## Zr3GeB in Cmcm
DFT-r2SCAN results
bulk modulus B0: 132 GPa

## Cr2Ti2O7 in C2/m
r²SCAN+U results
bulk modulus B0: 159 GPa

## Ca2Pd6Sb in C2/m
DFT-r2SCAN results
bulk modulus B0: 107 GPa

## La6AuZn5 in Immm
DFT-r2SCAN results
bulk modulus B0: 53 GPa